DFT results

Task: estimate the r2SCAN meta-GGA result for Cu2Ca2BaGe2 [R-3m].
Answer: elastic constant C11 98.2 GPa, elastic constant C12 28.8 GPa, elastic constant C13 26.6 GPa, elastic constant C33 48.1 GPa, elastic constant C44 25.8 GPa and elastic constant C14 3.7 GPa

Task: estimate the r2SCAN meta-GGA result for Zn7Cu4La3 [C2/m].
Answer: elastic constant C11 120 GPa, elastic constant C12 51.9 GPa, elastic constant C13 55.1 GPa, elastic constant C22 129 GPa, elastic constant C23 66.7 GPa and elastic constant C33 113 GPa

Task: estimate the r2SCAN+rVV10 result for BiSc4Sb3 [I4/mmm].
Answer: elastic constant C11 164 GPa, elastic constant C12 24.4 GPa, elastic constant C13 24.6 GPa, elastic constant C33 165 GPa, elastic constant C44 28.0 GPa and elastic constant C66 28.1 GPa

Task: estimate the r2SCAN+rVV10 result for Ag2TeS3 [Cmc21] (remark: elastically unstable).
Answer: elastic constant C44 -4.8 GPa, elastic constant C55 10.2 GPa and elastic constant C66 0.0 GPa

Q: What does r2SCAN+U give for VTiO4 [Pm]?
A: The elastic constant C11 is 344 GPa, the elastic constant C12 is 119 GPa, the elastic constant C13 is 152 GPa, the elastic constant C22 is 332 GPa, the elastic constant C23 is 107 GPa and the elastic constant C33 is 198 GPa.

Task: estimate the r2SCAN+rVV10 result for NbLiRb2S4 [P-1].
Answer: elastic constant C44 15.2 GPa, elastic constant C55 6.3 GPa, elastic constant C66 5.9 GPa, elastic constant C14 -0.8 GPa, elastic constant C15 -1.4 GPa and elastic constant C16 -2.3 GPa

Task: estimate the r2SCAN+rVV10 result for C18H12Lu2O14 [P-1].
Answer: elastic constant C45 -4.1 GPa, elastic constant C46 0.7 GPa and elastic constant C56 -1.2 GPa

Q: What does r2SCAN meta-GGA give for Ni4NbZr4P4 [I4/m]?
A: The elastic constant C16 is 3.5 GPa.

Q: What does r2SCAN+U give for TiV5(PO4)6 [P1]?
A: The elastic constant C24 is -8.6 GPa, the elastic constant C25 is 1.8 GPa, the elastic constant C26 is -16.5 GPa, the elastic constant C34 is -8.2 GPa, the elastic constant C35 is -16.2 GPa and the elastic constant C36 is -3.5 GPa.

Q: What does r2SCAN+rVV10 give for Mg2La2Sb3 [C2/m]?
A: The elastic constant C46 is 3.3 GPa.

Q: What does r2SCAN meta-GGA give for Y2FeIrAl4 [Amm2]?
A: The elastic constant C11 is 144 GPa, the elastic constant C12 is 96.0 GPa, the elastic constant C13 is 50.2 GPa, the elastic constant C22 is 174 GPa, the elastic constant C23 is 61.7 GPa and the elastic constant C33 is 134 GPa.

Task: estimate the r2SCAN meta-GGA result for Hf2NiGe [P21/m].
Answer: elastic constant C44 114 GPa, elastic constant C55 77.0 GPa, elastic constant C66 102 GPa, elastic constant C15 -9.9 GPa, elastic constant C25 9.0 GPa and elastic constant C35 -18.1 GPa

Q: What does r2SCAN meta-GGA give for GaBiSrO5 [C2/c] (remark: elastically unstable)?
A: The elastic constant C11 is 145 GPa, the elastic constant C12 is 60.1 GPa, the elastic constant C13 is 54.3 GPa, the elastic constant C22 is 221 GPa, the elastic constant C23 is 70.3 GPa and the elastic constant C33 is 164 GPa.

Task: estimate the r2SCAN meta-GGA result for Al3Cr2V4C3 [C2/c].
Answer: elastic constant C46 -1.1 GPa

Q: What does r2SCAN+U give for Au2MnF8 [P21/c]?
A: The elastic constant C11 is 49.0 GPa, the elastic constant C12 is 12.1 GPa, the elastic constant C13 is 17.9 GPa, the elastic constant C22 is 29.7 GPa, the elastic constant C23 is 12.7 GPa and the elastic constant C33 is 39.1 GPa.

Q: What does r2SCAN meta-GGA give for ZnSc2Se [Cmcm]?
A: The elastic constant C44 is 47.5 GPa, the elastic constant C55 is 86.5 GPa and the elastic constant C66 is 48.9 GPa.

Task: estimate the r2SCAN+rVV10 result for C6H8N12Zn [P-1].
Answer: elastic constant C11 18.1 GPa, elastic constant C12 12.8 GPa, elastic constant C13 15.4 GPa, elastic constant C22 34.9 GPa, elastic constant C23 12.8 GPa and elastic constant C33 29.3 GPa

Task: estimate the r2SCAN meta-GGA result for Ir2Ca3Ge4 [C2/m].
Answer: elastic constant C44 33.8 GPa, elastic constant C55 44.9 GPa, elastic constant C66 52.9 GPa, elastic constant C15 10.0 GPa, elastic constant C25 -9.3 GPa and elastic constant C35 -22.1 GPa

Q: What does r2SCAN+rVV10 give for GaBa2SbAs [P21/m]?
A: The elastic constant C44 is 20.6 GPa, the elastic constant C55 is 14.2 GPa, the elastic constant C66 is 13.9 GPa, the elastic constant C15 is 4.5 GPa, the elastic constant C25 is -5.2 GPa and the elastic constant C35 is 3.4 GPa.

Task: estimate the r2SCAN+rVV10 result for Mn(C3H6O)2(SCN)2 [P-1].
Answer: elastic constant C24 -0.8 GPa, elastic constant C25 -0.3 GPa, elastic constant C26 1.3 GPa, elastic constant C34 0.2 GPa, elastic constant C35 1.5 GPa and elastic constant C36 -0.9 GPa

Q: What does r2SCAN meta-GGA give for IrY3O7 [P21/m]?
A: The elastic constant C44 is 74.9 GPa, the elastic constant C55 is 73.0 GPa, the elastic constant C66 is 95.8 GPa, the elastic constant C15 is -12.1 GPa, the elastic constant C25 is -26.6 GPa and the elastic constant C35 is -28.3 GPa.

Q: What does r2SCAN meta-GGA give for Al2Au2Ce [P4/nmm]?
A: The elastic constant C11 is 165 GPa, the elastic constant C12 is 50.4 GPa, the elastic constant C13 is 82.8 GPa, the elastic constant C33 is 146 GPa, the elastic constant C44 is 48.2 GPa and the elastic constant C66 is 29.5 GPa.

Task: estimate the r2SCAN meta-GGA result for Ga2AuIr2MnTi2 [Pmm2].
Answer: elastic constant C44 69.4 GPa, elastic constant C55 91.1 GPa and elastic constant C66 110 GPa

Q: What does r2SCAN meta-GGA give for PtPd5Sr4P6 [Immm]?
A: The elastic constant C44 is 51.1 GPa, the elastic constant C55 is 57.3 GPa and the elastic constant C66 is 39.8 GPa.